Simulation summary

Antisite Ta on the In sublattice in strontium indium tantalum oxide Sr₂InTaO₆ in #12 was studied in r2SCAN with HSE06 band edges, where its emission linewidth at 300 K for hole capture by the +1 charge state equals 0.67 eV. Within r2SCAN with HSE06 band edges, a vacant Mg site in calcium magnesium boride CaMgB₁₄ in #74 is found to have a PL band width W(300 K) for electron capture by the 0 state of 0.41 eV. A N substitutional on O in ordered Ge₀.₅Si₀.₅O₂ in #152 (on the 6c site with fractional coordinates (0.13, 0.72, 0.79)) was studied in r2SCAN with HSE06 band edges, where its emission linewidth at 300 K for hole capture by the -1 charge state equals 0.78 eV. Within HSE, a W substitutional on Hf in CdI2-type HfS₂ is found to have an emission linewidth at 300 K for hole capture by the -1 charge state of 0.36 eV. Within r2SCAN with HSE06 band edges, N on O's site in Ga3AlO6 in R-3 (site 18f at 0.0 0.3 0.38) (remark: further charges may be stable) is found to have a PL band width W(300 K) for electron capture by the 0 state of 0.70 eV. A Gd substitutional on Zn in ordered Mg₀.₂Zn₀.₈S in #156 (Wyckoff site 1b, x = 1/3, y = 2/3, z = 0.1) was studied in r2SCAN with HSE06 band edges (remark: further charges may be stable), where its emission linewidth at 300 K for hole capture by the 0 charge state equals 0.32 eV. A Mo substitutional on Ta in CsO₁₂Se₂Ta₃ in #164 (Wyckoff 2d, x = 1/3, y = 2/3, z = 0.3) was studied in r2SCAN with HSE06 band edges (remark: further charges may be stable), where its emission linewidth at 300 K for hole capture by the -2 charge state equals 0.52 eV. A Sm substitutional on Sc in scandium gallium oxide Sc₃GaO₆ in #148 was studied in r2SCAN with HSE06 band edges, where its PL band width W(300 K) for electron capture by the +1 state equals 0.67 eV. Within r2SCAN with HSE06 band edges, a H interstitial in magnesium niobium oxide Mg₃Nb₂O₈ in #64 is found to have an emission linewidth at 300 K for hole capture by the 0 charge state of 0.70 eV. A Ga substitutional on Sn in rutile O₂Sn in #136 was studied in r2SCAN with HSE06 band edges (remark: further charges may be stable), where its PL band width W(300 K) for electron capture by the 0 state equals 0.61 eV. Within r2SCAN with HSE06 band edges, a N substitutional on O in Na₃O₃Sb in #217 (remark: further charges may be stable) is found to have a PL band width W(300 K) for electron capture by the 0 state of 0.45 eV. Within r2SCAN with HSE06 band edges, O vacancy in Li4SeO5 in C2/c (site 8f at 0.18 0.33 0.66) (remark: further charges may be stable) is found to have a PL band width W(300 K) for electron capture by the +1 state of 0.80 eV.